First-principles data

formula  space group  functional  remark  result
BeZn3Se4  Pm  vdW-DF2  -  volume of the conventional unit cell (8 atoms) 189.3 Å³
Li2 O2 Sr1  I41/amd, No. 141  HSE06  -  conventional cell volume 270.9 Å³; number of atoms in the cell 20
wurtzite cadmium telluride  -  Stillinger-Weber (force field)  -  cell volume V 136.0 Å³; number of atoms in the cell 4
S3 Se5 Sn4  Cm, No. 8  PET-MAD-S 1.6 (machine-learned potential)  -  conventional cell volume 617.2 Å³; number of formula units Z 2
Ge3 Mn2 Pd1 Sc3  Amm2, No. 38  r²SCAN  not the ground state; doubtful  conventional cell volume (18 atoms) 312.5 Å³; volume per atom 17.36 Å³
copper indium sulfide (CuInS2)  P3m1, No. 156  PBEsol  -  volume of the unit cell (4 atoms) 75.60 Å³; volume per atom 18.90 Å³
Sb  Im-3m  PBEsol  -  conventional cell volume (2 atoms) 51.49 Å³
Ca4Cu3Sb8  P-4m2  r2SCAN+rVV10  -  conventional cell volume (Z = 1) 373.8 Å³; volume per atom 24.92 Å³